Computed values

Sr2Nb2O7 in C2/m | DFT-LDA | cell volume V 374.9 Å³ | number of atoms in the cell 22
MgZn4STe4 in I-4m2 | vdW-DF-C09 | cell volume V 554.7 Å³ | number of atoms in the cell 20
Ni2SeS in R3m | r²SCAN | cell volume V (hexagonal axes) 537.5 Å³ | number of formula units Z 9 | volume per atom 14.93 Å³
Si2Te in P2/c | HSE06+D3 | cell volume V (Z = 2) 142.9 Å³
GeSi5N8 in R-3m | GFN1-xTB (tight binding) | cell volume V (hexagonal axes) 386.5 Å³ | number of atoms in the cell 42
SnTe in P63/mmc | r2SCAN+rVV10 | cell volume V 128.8 Å³ | number of atoms in the cell 4
SbFe3O6 in R3 | GGA-PBEsol | cell volume V (hexagonal axes) 319.8 Å³ | number of formula units Z 3
MgSc2V2Cd in Cmmm | MACE-MPA-0 (machine-learned potential) | cell volume V (12 atoms) 235.3 Å³
Ta2SiC in P63/mmc | DFT-LDA | cell volume V 107.0 Å³ | number of formula units Z 2
InAl4P4As in Imm2 | r²SCAN | cell volume V 439.0 Å³ | number of formula units Z 2
orthorhombic Ca2Si in Pnma | r²SCAN | cell volume V (Z = 4) 331.7 Å³
α-quartz SiO2 in P3221 | PBE+D4 | cell volume V 110.4 Å³ | number of formula units Z 3
Cs2Pb2O3 in R3m | r2SCAN+rVV10 | cell volume V (hexagonal axes, Z = 3) 588.4 Å³
Sr2ScWO6 in P21/c | r2SCAN+U | cell volume V (Z = 2) 259.4 Å³ | volume per atom 12.97 Å³
TaRuFe4 in F-43m | r²SCAN (remark: doubtful) | cell volume V 313.0 Å³ | number of atoms in the cell 24
Na6SrCl8 in Fm-3m | r2SCAN+rVV10 | cell volume V 1432 Å³ | number of atoms in the cell 60